Q: What does PBEsol+DMFT give for tetragonal Al2Ir2Co [I4/mmm, No. 139]?
A: The γ is 30.375 mJ/(mol K²).

Q: What does PBEsol+DMFT give for hexagonal Ir3Nb3Ge2Si [P-62m, No. 189]?
A: The γ is 35.721 mJ/(mol K²).